1. monoclinic IrNiLa₃ (C2/m): r2SCAN meta-GGA N(EF) including spin-orbit coupling 0.75 per eV per atom, SOC-corrected cohesive energy 4.95 eV per atom